C₅H₇N₃O₄ (P1̄, #2) was studied in r2SCAN+rVV10, where its electron DOS mass mde equals 12 m_0, its effective density of states in the conduction band at room temperature equals 1e+21 per cm³, its gap to the next-higher conduction band equals 0.00 eV, its effective mass of a hole (m*h) equals 25 m_0, its valence band DOS mass equals 21 m_0 and its effective DOS Nv (T = 300 K) equals 2.4e+21 per cm³.

Within DFT (r2SCAN), NbCoGa (P63/mmc) is found to have a Vzz at the Nb nucleus of -9.53 ×10²¹ V/m², a niobium electric field gradient (EFG) asymmetry parameter of 0.05, a magnitude of CQ(Nb) of 73.7 MHz, a highest nuclear quadrupole resonance frequency of niobium of 12.3 MHz, a Vzz at the Co nucleus of 6.30 ×10²¹ V/m² and a cobalt electric field gradient (EFG) asymmetry parameter of 0.16.

Within hybrid DFT (HSE06), La₂CoO₅ (Pnma, #62) is found to have a largest sphere-integrated Co moment magnitude of 2.36 μB and a largest sphere-integrated O moment magnitude of 0.19 μB.

NaNpO₂(CO₃) (Pmn2₁, #31) was studied in r2SCAN+U, where its energy above the ground-state hull equals 0.0 meV atom⁻¹ and its crystal density equals 5.14 g/cm3.

TaRuIrZn (F4̄3m, #216) was studied in DFT (r2SCAN), where its reflection dip wavelength λ_dip equals 480 nm and its R_min at the reflectivity dip equals 45 %.

ThMn₂Ge₂ (I4/mmm, #139) was studied in DFT (r2SCAN), where its elastic tensor component C11 equals 182 GPa, its elastic tensor component C12 equals 70.8 GPa, its elastic tensor component C13 equals 57.7 GPa, its elastic tensor component C33 equals 149 GPa, its elastic tensor component C44 equals 67.6 GPa and its elastic tensor component C66 equals 78.9 GPa.

Within r2SCAN+rVV10 with HSE06 band edges, Ba on Au's site in Sm3Au3Bi4 (I-43d) (remark: 4f levels left out) is found to have a (+/-) charge transition level above the VBM of 0.65 eV and a (+/-) charge transition level below the CBM of 0.12 eV.

Within r2SCAN+U shifted to the HSE06 gap, V₃(PO₄)₂ (vanadium(II) phosphate) (P2₁/c, #14) is found to have a long-wavelength refractive index of 1.71, a clamped-ion dielectric permittivity ε(∞) of 2.93, an optical constant n at 589 nm of 1.74, a birefringence Δn at long wavelengths of 0.032, a double refraction for 589 nm light of 0.033 and a reciprocal dispersive power of 37.

SrSc(PO4)2 (C2/m) was studied in DFT (r2SCAN), where its heat of formation equals -2.9 eV atom⁻¹.

LaZrCo2Si2 (P-3m1) (-1% biaxial strain in the (0001) plane) was studied in DFT (r2SCAN), where its electronic DOS in a window of about ±0.2 eV centered on the Fermi energy equals 0.736 states/eV per atom, its strain energy Es equals 2.676 meV atom⁻¹ and its average in-plane stress (tensile positive) equals -2.222 GPa.

Within DFT (r2SCAN), K₂NaCrH₆ (Fm3̄m, #225) is found to have a highest nuclear quadrupole resonance frequency of hydrogen of 0.038 MHz.

Within DFT (r2SCAN), the A15 Zr₃Sn(110) surface (Pm3̄n, #223) (terminated by a half-occupied layer of Sn over Zr) is found to have a work function of 4.1 eV.

W₃Mo (Immm, #71) was studied in DFT (r2SCAN) (remark: without LO-TO splitting), where its highest-frequency Γ mode without LO–TO splitting equals 259 cm⁻¹.

Cs₂SrCdCl₆ (Fm3̄m, #225) was studied in PBEsol+D3, where its GH equals 14.99 GPa, its Young's modulus E in the Hill approximation equals 39.06 GPa, its C11 equals 66.92 GPa, its C12 equals 16.13 GPa and its C44 equals 10.38 GPa.

Within hybrid DFT (HSE06), an interstitial H atom neighboring In-site Hf in InGaZnO₄ (IGZO) (P2/m, #10) (ordered arrangement of the alloy atoms) is found to have a pair binding energy for Hf(In)⁺ + Hᵢ⁺ -> (Hf(In)-Hᵢ)²⁺ (energy cost of separating the pair) of -0.04 eV.

Cu₈Au₂Si (C2/m, #12) was studied in DFT (r2SCAN), where its density of states at the Fermi energy including spin-orbit interaction equals 0.31 per eV per atom.

Within DFT (r2SCAN), Cd4HgSe5 (I-4m2) is found to have a theoretical energy band gap of 0.6 eV.

Within r2SCAN shifted to the HSE06 gap, Rb₂K₂V₂O₇ (C2/m, #12) is found to have a photon energy at which the direct absorption coefficient reaches 1 μm⁻¹ of 5.18 eV, a theoretical onset–gap separation (E_onset − E_gap) of 0.09 eV, a photon energy at which the direct absorption coefficient reaches 10 μm⁻¹ of 5.30 eV, a direct optical absorption coefficient α at λ = 589 nm of 0.00 per μm and an ideal solar cell efficiency η (thickness L = 0.5 μm, direct absorption) of 0.0 %.

Within r2SCAN+rVV10 and r2SCAN, Cs₂Se₃ (Cmc2₁, #36) (remark: signs depend on the cell's orientation) is found to have a piezoelectric strain tensor component d15 of 4.9 pC/N, a piezoelectric strain tensor component d24 of -4.8 pC/N, a piezoelectric strain tensor component d31 of 12.0 pC/N, a piezoelectric strain tensor component d32 of -6.1 pC/N and a piezoelectric strain tensor component d33 of 1.0 pC/N.

Within HSE06 + spin-orbit coupling, In0.875Al0.125P/In0.8125Al0.0625Ga0.125As0.5P0.5 on In0.875Al0.125P(001) is found to have a conduction band step from In₀.₈₇₅Al₀.₁₂₅P to In₀.₈₁₂₅Al₀.₀₆₂₅Ga₀.₁₂₅As₀.₅P₀.₅ of -0.291 eV, a valence band step from In₀.₈₁₂₅Al₀.₀₆₂₅Ga₀.₁₂₅As₀.₅P₀.₅ to In₀.₈₇₅Al₀.₁₂₅P of -0.332 eV, a theoretical bandgap of In₀.₈₇₅Al₀.₁₂₅P of 1.667 eV and a theoretical bandgap of In₀.₈₁₂₅Al₀.₀₆₂₅Ga₀.₁₂₅As₀.₅P₀.₅ of 1.045 eV.

Pd₂AuAl (P4/mmm, #123) was studied in AM05, where its bulk modulus B0 equals 169 GPa.

Within DFT (r2SCAN), Sr₃Pd₄In₄ (Immm, #71) is found to have a bandwidth of hyperbolic dispersion of 0.00 eV and an average imaginary part of the interband relative permittivity (800–2500 nm) of 34.

Ag2Au8Ge (P4/mmm) was studied in DFT (r2SCAN), where its N_4d(EF) of Ag in states/(eV·Ag atom) equals 0.046, its N_5d(EF) of Au in states/(eV·Au atom) equals 0.094, its N_4s(EF) of Ge in states/(eV·Ge atom) equals 0.093 and its N_4p(EF) of Ge in states/(eV·Ge atom) equals 0.54.

Within AMSET without the carriers' screening of phonons (r2SCAN's bands fitted to HSE06's, with spin-orbit coupling), Cd₂SiS₄ (I4̄, #82) (temperature: 600, bands: hse06, carriers: electrons, doping: 19) is found to have an electron mobility at 600 K (AMSET) of 35 cm²/Vs, an AMSET electron mobility along the second-best axis at 600 K of 37 cm²/Vs, a polar optical phonon (POP) fraction of intrinsic electron scattering at 600 K of 95 %, an intrinsic electron–polar-phonon scattering rate at 600 K of 160.8 per ps, an AMSET-calculated mobility at 600 K for an electron concentration of 10¹⁹ cm⁻³ of 30 cm²/Vs and an n-type electrical conductivity from AMSET at a carrier density of 10¹⁹ cm⁻³ and T = 600 K of 48 S/cm.

Within r2SCAN+rVV10, TaSbS₄ (P2/m, #10) is found to have a nearest-neighbour Ta–S distance of 2.43 angstrom and a nearest-neighbour Sb–S distance of 2.64 angstrom.

Within r2SCAN+U, V₅O₁₂ (P2₁/c, #14) is found to have a crystal density of 2.97 g/cm3 and a formation energy ΔEcp relative to the most competing phases of 28 meV atom⁻¹.

Within DFT (r2SCAN), Ca₃CePu₂N₆ (C2/m, #12) is found to have a hole effective mass along a direction 19° from [101] of 0.68 m_0, a b-axis hole mass mh,b of 1.7 m_0 and a hole effective mass along a direction 23° from [101̄] of 6.1 m_0.

Within r2SCAN+rVV10, MgBr₂·9H₂O (C2/c, #15) is found to have an elastic tensor component C46 of -1.0 GPa.

Within r2SCAN + spin-orbit coupling, C₁₆H₁₃BF₂O₃ (P1̄, #2) is found to have a spin-splitting energy ΔE (VB) of 0.00 meV, a valence-band spin-splitting coefficient α of 0.00 eV Å, a conduction band spin-splitting energy of 0.00 meV and a k-linear conduction-band spin-splitting coefficient of 0.00 eV Å.

S-site F in BiCu₃S₃ (P2₁2₁2₁, #19) (4a site at x = 0.09, y = 0.81, z = 0.43, growth conditions giving the lowest defect formation energy) was studied in r2SCAN with HSE06 band edges, where its formation energy with the Fermi level at midgap equals 1.40 eV.

Within DFT (r2SCAN), TaMn₃ (P3m1, #156) is found to have a theoretical energy band gap of 0.0 eV.

Within DFT (PBEsol), RbTlS₅ (Cm, #8) is found to have a lowest optical phonon frequency at Γ (imaginary shown as negative) of 40.97 cm⁻¹, a direction-averaged optical dielectric constant of 5.923 and an isotropically averaged refractive index n(λ → ∞) of 2.434.